Calculated properties

Ni₂PdPtCo₄ (Cmmm, orthorhombic), at a pressure of 10 GPa by r²SCAN → density of states within about 0.2 eV of the Fermi energy 0.763 states/eV per atom, spin polarization around the Fermi energy -64.65 %, Voigt–Reuss–Hill shear modulus 99.86 GPa, modulus of elasticity (Hill average) 265.2 GPa, maximum local spin moment 2.048 μ_B, ν (Hill average) 0.328
TaBaP₂ (R3̄m, rhombohedral) by PET-OMat-S (machine-learned potential) → Voigt–Reuss–Hill shear modulus 50.86 GPa, modulus of elasticity (Hill average) 126.9 GPa, elastic stiffness constant C11 140.9 GPa, elastic stiffness constant C12 35.99 GPa, elastic stiffness constant C13 63.28 GPa, elastic stiffness constant C33 153.6 GPa
LiCs₂AsO₄ (Cmc2₁, orthorhombic) by r²SCAN → F_vib including zero-point energy at 50 K 57 meV/atom, F_vib including zero-point energy at 100 K 53 meV/atom, F_vib including zero-point energy at 200 K 35 meV/atom, F_vib including zero-point energy at 298 K 10 meV/atom, F_vib including zero-point energy at 600 K -105 meV/atom, F_vib including zero-point energy at 1000 K -314 meV/atom
Co₁₅Cr₂Sm₂ (R3̄m, rhombohedral) by r²SCAN → K0 145 GPa
ordered SrMg₀.₅Zn₀.₅Cu₃ (C2/m, monoclinic) by r²SCAN → partial DOS of Sr 4d states at EF per eV and Sr atom 0.67, partial DOS of Cu 3d states at EF per eV and Cu atom 0.089, partial DOS of Zn 3d states at EF per eV and Zn atom 0.012
Nb2O5 (P21/m) by r²SCAN+rVV10 → niobium phonon band centre 254 cm⁻¹, oxygen phonon band centre 443 cm⁻¹
Sn₂InMg₃ (Cmmm, orthorhombic) by r²SCAN → mean Bader basin volume V_Bader of Mg 8.0 Å3, mean Bader basin volume V_Bader of In 35.8 Å3, mean Bader basin volume V_Bader of Sn 39.7 Å3
ZnHgRbF₆ (C2/m, monoclinic) by r²SCAN → DOS at EF with SOC 0.28 per eV per atom
Sr(SCN)2 (C2/c) by r²SCAN → average electronic contribution to the dielectric constant 3.20, orientationally averaged static dielectric constant ε(0) 6.4, average polar optical phonon (POP) energy 26 meV, average phonon energy ⟨ħω⟩ 56 meV
rhombohedral Cr₂S₃ by r²SCAN → K/G 1.32, P-wave velocity VP 6.18 km s⁻¹, vt 3.80 km s⁻¹, mean sound speed 4.19 km s⁻¹, Debye temperature TD 483 K, minimum lattice thermal conductivity 1.1 W m⁻¹ K⁻¹
Ni₂Ag₂F₇ (Fd3̄m, cubic) by r²SCAN+U → volume dependence of the magnetic moment, ∂ln m/∂ln V 0.01, bulk modulus −V(∂P/∂V) 104 GPa
wurtzite GaN (P63mc), P on N's site next to interstitial F by HSE (remark: F_i can rearrange into a lower defect) → complex binding energy (isolated defects minus complex) for P_N (q = +1) + Fᵢ (q = +1) + h⁺ → (P_N–Fᵢ) (q = +3) 3.28 eV, complex binding energy (isolated defects minus complex) for P_N (q = 0) + Fᵢ (q = +1) → (P_N–Fᵢ) (q = +1) 1.54 eV, complex binding energy (isolated defects minus complex) for P_N (q = 0) + Fᵢ (q = -1) → (P_N–Fᵢ) (q = -1) 0.00 eV
CuAlPt₂W₂ (P4mm, tetragonal), (1+1) SL by GGA-PBEsol → formation energy from the elements -0.28 eV/atom
LiNbO3-type ScFeO₃ by r²SCAN+U → main component Vzz of the EFG tensor at Fe 2.02 ×10²¹ V/m², Fe-site field-gradient asymmetry parameter 0.00, main component Vzz of the EFG tensor at Sc 2.18 ×10²¹ V/m², Sc-site field-gradient asymmetry parameter 0.00, Sc NQCC (absolute value) 11.6 MHz, highest ν_NQR(Sc) 2.49 MHz
Hf₅N₄ (I4/m, tetragonal) by r²SCAN → ρλ along the worst axis 23.8 ×10⁻¹⁶ Ω m²
Ba2AlNbO6 (Fm-3m) by r²SCAN → static k value 28.0
amorphous ZnSnO3, interstitial Cl by HSE (remark: this method missed its lab check; a learned potential made the glass; only 2 of 6 sites gave a value) → site-to-site standard deviation of the vertical transition level (0 → +1) relative to the valence band maximum 0.21 eV, site-to-site standard deviation of the vertical transition level (-1 → 0) relative to the valence band maximum 0.10 eV
a-LaNbTiOx (La:Nb:Ti = 34:33:33) by r²SCAN+rVV10 (remark: a learned potential made the glass) → density ρ 5.080 g/cc, Young's modulus E 85.202 GPa, mean coordination of the cations 6.278, mean bond length ⟨d⟩ 2.179 angstrom, formation energy per atom -3.355 eV/atom
ordered Cd₀.₇₅Mg₀.₂₅S₀.₂₅Se₀.₇₅ (P3m1, trigonal) by HLE17 → hole effective mass (harmonic mean over directions) 0.504 m_e
La2FeAgC (P4/mmm) by r²SCAN → V/N 21.9 Å³/atom
V₂C (Pbcn, orthorhombic) by r²SCAN → bare plasma frequency ωpl 2.50 eV, root mean square (RMS) electron velocity on the Fermi surface 2.37 ×10⁵ m/s, ρλ 19.8 ×10⁻¹⁶ Ω m², lowest plasma frequency ωp 2.06 eV, maximum plasma energy ħω_p 2.75 eV, product of resistivity and electron mean free path along the most favourable axis 17.1 ×10⁻¹⁶ Ω m²
KPuBr6 (R-3) by r²SCAN+U → V/N 37.9 Å³/atom
C₁₇H₁₆N₂O₄ (P1̄, triclinic) by r²SCAN+rVV10 shifted to the HSE06 gap → 589 nm refractive index along an indicatrix axis inclined at 39° to b 1.56, real part of the refractive index at 589 nm with the electric field 4° off the a axis 1.81, refractive index at 589 nm at 33° to the c axis 1.95
C₁₂H₁₂N₂O₆ (P1̄, triclinic) by r²SCAN+rVV10 → main component Vzz of the EFG tensor at N -3.22 ×10²¹ V/m², N-site field-gradient asymmetry parameter 0.91, N NQCC (absolute value) 1.59 MHz, highest ν_NQR(N) 1.55 MHz
Ir3Cu2 (R-3m) by r²SCAN → mean net atomic charge of Ir from Bader analysis -0.19 e, mean net atomic charge of Cu from Bader analysis 0.28 e
AgTl₂GeCl₅ (Cmc2₁, orthorhombic) by r²SCAN+rVV10 → main component Vzz of the EFG tensor at Ag 7.99 ×10²¹ V/m², Ag-site field-gradient asymmetry parameter 0.46, main component Vzz of the EFG tensor at Ge -9.25 ×10²¹ V/m², Ge-site field-gradient asymmetry parameter 0.18, Ge NQCC (absolute value) 43.9 MHz, highest ν_NQR(Ge) 7.29 MHz
CdAg₂SiSSe₃ (Cm, monoclinic) by r²SCAN+D3(BJ)-ATM → effective mass of electrons 0.15 m_e
C₁₁H₁₅NO₂ (P2₁, monoclinic) by r²SCAN+rVV10 → electron density-of-states effective mass 4.9 m_e, effective density of states in the conduction band at 300 K 2.7e+20 per cm³, gap to the next-higher conduction band 0.05 eV, mh* 7.0 m_e, mh* (DOS) 5.7 m_e, effective DOS Nv (T = 300 K) 3.4e+20 per cm³
a-Si-B-O-N (cation ratio Si:B = 76:24, N/(N+O) = 0.5) by r²SCAN+rVV10 (remark: a learned potential made the glass) → harmonic cV at 500 K 1.01 J/(g K), harmonic cV at 600 K 1.09 J/(g K)
Zn₅Pt₃ (Cmmm, orthorhombic) by r²SCAN → mean net atomic charge of Pt from Bader analysis -0.83 e, mean net atomic charge of Zn from Bader analysis 0.50 e
B20 AlPt (P2₁3, cubic), hole transport by HSE06+SOC → peak thermoelectric power factor per relaxation time at 300 K 11 ×10¹⁰ W/(m K² s), peak thermoelectric power factor per relaxation time at 600 K 32 ×10¹⁰ W/(m K² s), peak thermoelectric power factor per relaxation time at 900 K 49 ×10¹⁰ W/(m K² s)
Al₂InAs₃ (Cc, monoclinic) by r²SCAN+rVV10 and r²SCAN → elastic modulus c46 -11.9 GPa